Calculated properties

Crystal, Symmetry, Functional, Result
strontium orthogermanate (Sr2GeO4), P21/m, HSE06+BSE, real part of the complex refractive index at 589 nm with excitonic effects 1.879
La2YSn, P4/mmm, DFT (r2SCAN), Vzz(La) 10.7 ×10²¹ V/m²; ηQ(La) 0.83; magnitude of e²qQ/h at the La site 53.2 MHz; highest La NQR frequency 10.5 MHz; Vzz(Y) -0.19 ×10²¹ V/m²; ηQ(Y) 0.00